Crystal & Space group & Method & Result \\
\hline
TiNi4Ga & C2/m & r²SCAN+rVV10 & cell volume 139.0 Å³; number of formula units Z 2; volume per atom 11.58 Å³ \\
Mn2FePtCo2 & P4mm & DFT (PBEsol) & cell volume (Z = 1) 72.88 Å³ \\
CsMgAlH6 & Imma & DFT (r2SCAN) & cell volume (Z = 4) 456.5 Å³ \\
Mg5SrP4 & P-3m1, no. 164 & r²SCAN+rVV10 & cell volume 211.4 Å³; number of formula units Z 1 \\
AlNaSTe & I2_12_12_1, no. 24 & PET-OMat-S (machine-learned potential) & cell volume (16 atoms) 450.5 Å³; volume per atom 28.16 Å³ \\
Mo3PN4 & R3m, no. 160 & r²SCAN+rVV10 & cell volume (hexagonal axes, 240 atoms) 2537 Å³; volume per atom 10.57 Å³ \\
MgSbTe2I & P321, no. 150 & rev-vdW-DF2 & cell volume 2346 Å³; number of atoms in the cell 70 \\
Mg32Bi15SbO72 & P3, no. 143 & DFT (r2SCAN) & cell volume 1373 Å³; number of formula units Z 1 \\
PbBaI & R-3m, no. 166 & rev-vdW-DF2 & cell volume (hexagonal axes) 781.2 Å³; number of atoms in the cell 18 \\
InIr & C2/m, no. 12 & DFT (r2SCAN) & cell volume 364.2 Å³; number of atoms in the cell 20 \\
HfNbV4 & R-3m & PW91 & cell volume (hexagonal axes) 569.5 Å³; number of atoms in the cell 36 \\
Rb2In2B2P4O16(OH)2 & P-1 & DFT (r2SCAN) & cell volume (30 atoms) 373.5 Å³ \\
WAs2Te2 & R3m, no. 160 & r²SCAN+rVV10 & cell volume (hexagonal axes, 15 atoms) 384.1 Å³; volume per atom 25.61 Å³ \\
Cu2CaS2 & I4/mmm, no. 139 & DFT (r2SCAN) & cell volume 166.8 Å³; number of formula units Z 2 \\
MgPb3Se2Te2 & R3m, no. 160 & GFN1-xTB (tight binding) & cell volume (hexagonal axes) 628.7 Å³; number of atoms in the cell 24 \\
MoW2Ta & Imm2, no. 44 & MACE-MPA-0 (machine-learned potential) & cell volume (8 atoms) 131.2 Å³ \\
BiRuO3 & R3m & DFT (PBE) & cell volume (hexagonal axes) 200.4 Å³; number of formula units Z 3 \\
In3GaP4 & Pmm2 & DFT (PBEsol) & cell volume 191.8 Å³; number of formula units Z 1 \\
RuLiAs & P4/nmm, no. 129 & DFT (PBE) & cell volume (Z = 2) 99.72 Å³; volume per atom 16.62 Å³ \\
zinc-blende SiGe & F-43m & optB86b-vdW & cell volume 172.6 Å³; number of formula units Z 4; volume per atom 21.57 Å³ \\
magnesium hexafluorotitanate & R-3, no. 148 & r²SCAN+U+rVV10 & cell volume (hexagonal axes) 296.2 Å³; number of formula units Z 3 \\
Ga5HfMg2 & I4/mmm, no. 139 & DFT (PBEsol) & cell volume 274.4 Å³; number of formula units Z 2; volume per atom 17.15 Å³ \\
Ni2NbTe3 & P2_1/m, no. 11 & r²SCAN+rVV10 & cell volume 273.6 Å³; number of formula units Z 2; volume per atom 22.80 Å³ \\
Hg2SeTe & R3m, no. 160 & Stillinger-Weber (force field) & cell volume (hexagonal axes) 370.1 Å³; number of formula units Z 3; volume per atom 30.84 Å³ \\